We ran r²SCAN+rVV10 on C7H9BrClNO4 (P-1, No. 2) and found that its second-order elastic constant C11 is 18.8 GPa, its second-order elastic constant C12 is 9.9 GPa, its second-order elastic constant C13 is 12.2 GPa, its second-order elastic constant C22 is 18.4 GPa, its second-order elastic constant C23 is 10.9 GPa and its second-order elastic constant C33 is 25.2 GPa.
When C2H6CdCl2N10 (P21/c, No. 14) is calculated with r²SCAN+rVV10, the second-order elastic constant C44 is 18.9 GPa, the second-order elastic constant C55 is 12.3 GPa, the second-order elastic constant C66 is 5.2 GPa, the second-order elastic constant C15 is 2.5 GPa, the second-order elastic constant C25 is 7.7 GPa and the second-order elastic constant C35 is 12.0 GPa.
When Ti6Ta2Mo (P-3) is calculated with r2SCAN meta-GGA, the second-order elastic constant C15 is 3.7 GPa.
We ran r²SCAN+U on Zn3Cr4(PO4)6 (P-1, No. 2) and found that its second-order elastic constant C11 is 330 GPa, its second-order elastic constant C12 is 88.7 GPa, its second-order elastic constant C13 is 75.2 GPa, its second-order elastic constant C22 is 233 GPa, its second-order elastic constant C23 is 112 GPa and its second-order elastic constant C33 is 211 GPa.
We ran r2SCAN meta-GGA on BaMg2Al2 (I4/mmm, No. 139) and found that its second-order elastic constant C11 is 78.9 GPa, its second-order elastic constant C12 is 12.3 GPa, its second-order elastic constant C13 is 26.4 GPa, its second-order elastic constant C33 is 65.7 GPa, its second-order elastic constant C44 is 33.6 GPa and its second-order elastic constant C66 is 26.9 GPa.
When Ag5Au3S4 (P1) is calculated with r2SCAN meta-GGA, the second-order elastic constant C44 is 11.7 GPa, the second-order elastic constant C55 is 6.1 GPa, the second-order elastic constant C66 is 6.9 GPa, the second-order elastic constant C14 is 0.7 GPa, the second-order elastic constant C15 is 2.3 GPa and the second-order elastic constant C16 is -2.8 GPa.
When La2AgAlS5 (Cmc21, No. 36) is calculated with r2SCAN meta-GGA, the second-order elastic constant C44 is 21.1 GPa, the second-order elastic constant C55 is 42.7 GPa and the second-order elastic constant C66 is 32.7 GPa.
When NiPt (P1, No. 1) is calculated with r2SCAN meta-GGA, the second-order elastic constant C11 is 356 GPa, the second-order elastic constant C12 is 168 GPa, the second-order elastic constant C13 is 153 GPa, the second-order elastic constant C22 is 310 GPa, the second-order elastic constant C23 is 159 GPa and the second-order elastic constant C33 is 354 GPa.